Crystal; Symmetry; Theory; Result
H8As2ClF; F-43m, cubic; PET-MAD-S 1.6+D3(BJ) (machine-learned potential); "unit cell volume 553.3 Å³; number of formula units Z 4"
CdIn2Se4; I-42m, tetragonal; r²SCAN+rVV10; "unit cell volume 397.9 Å³; number of formula units Z 2"
α-TeI; P-1, triclinic; PBE+D3(BJ); "unit cell volume (16 atoms) 600.5 Å³; volume per atom 37.53 Å³"
LiScGeS4; Pnma, orthorhombic; r²SCAN+rVV10; "cell volume V 570.9 Å³; number of atoms in the cell 28; volume per atom 20.39 Å³"
Ru2GeSi; Pmc21, orthorhombic; DFT-PBEsol; volume of the conventional unit cell (8 atoms) 111.2 Å³
TiCo2Al; P4/mmm, tetragonal; DFT-PBEsol; "unit cell volume 191.0 Å³; number of atoms in the cell 16"
SnWO5; Pmm2, orthorhombic; DFT-PBE; "conventional cell volume (14 atoms) 187.0 Å³; volume per atom 13.36 Å³"
Zr3NbSi2; Cmcm, orthorhombic; BEEF-vdW; "cell volume 444.7 Å³; number of atoms in the cell 24; volume per atom 18.53 Å³"
TiHf2TaSi4; Pmmm, orthorhombic; PET-OMat-S (machine-learned potential); "volume of the unit cell (Z = 1) 132.2 Å³; volume per atom 16.52 Å³"
PtAu; P-3m1, trigonal; DFT-r2SCAN; "unit cell volume 65.57 Å³; number of formula units Z 2"
Rh2ZnB2; I4/mmm, tetragonal; DFT (LDA); "unit cell volume 105.1 Å³; number of atoms in the cell 10; volume per atom 10.51 Å³"
Sr2Ca2P3; C2/m, monoclinic; r²SCAN+rVV10; "unit cell volume 760.5 Å³; number of formula units Z 4"